First-principles data

Calculations on CuFeO₂ (copper iron oxide) [P3m1] with r²SCAN+U yield a gain of a spin spiral over the lowest collinear order of 10.1 meV per magnetic atom, a twist of the spin spiral of 743 ° per nm, a period of the spin spiral of 5 Å and an angle from collinear of the spiral's nearest spins that turn of 60 °.